Calculated properties

1. Gd0.75Er0.25PdSi (space group Pmmn), statistically disordered mixed crystal: r²SCAN formation energy -1.0 eV per atom
2. Ga2Hf2NbTi (space group P4_2/mmc): r²SCAN volume 18 Å³ per atom
3. Ge3N4 (space group P31c), S on N's site, site 6c at 0.0 0.68 0.04, in equilibrium with the phases into which the crystal would decompose: r2SCAN with HSE06 band edges formation energy with Fermi level at valence band top (charge -1) 6.35 eV, formation energy with Fermi level at valence band top (charge -2) 10.14 eV, formation energy with Fermi level at valence band top (charge -3) 14.12 eV
4. CaN2Sn (space group R-3m), at 300 K: r²SCAN lattice thermal conductivity 16 W/(m K), isotopically pure lattice thermal conductivity 17 W/(m K), lattice thermal conductivity in 100 nm grains 11 W/(m K), lattice thermal diffusivity 6.5 mm²/s, isochoric heat capacity 2.53 MJ/(m³ K), heat capacity weighted anharmonic linewidth percent of frequency 1.7
5. Cl9Cs2RbSb2 (space group P-3m1): r2SCAN+rVV10 field gradient Vzz (Cs) 0.47 ×10²¹ V/m², field gradient's asymmetry (Cs) 0.00, quadrupole coupling size (Cs) 0.039 MHz, highest NQR line (Cs) 0.008 MHz, field gradient Vzz (Rb) 0.092 ×10²¹ V/m², field gradient's asymmetry (Rb) 0.00
6. Ba4Br3Sb (space group P2/c): r2SCAN+rVV10 mean Bader basin volume (Ba) 31.4 Å³, mean Bader basin volume (Sb) 56.6 Å³, mean Bader basin volume (Br) 40.5 Å³
7. CdCu2SSnTe3 (space group Cm), indium replacing cadmium: HSE transition level above valence band (+1/0) 0.71 eV, transition level below conduction band (+1/0) 0.02 eV
8. SrPbH2O2ClBr (space group P3m1), +1.6% uniaxial strain along [11-20]: LDA hole mass (harmonic mean over directions) 1.786 m_e, energy relative to the unstrained cell 0.615 meV/atom, uniaxial stress, positive in tension 0.674 GPa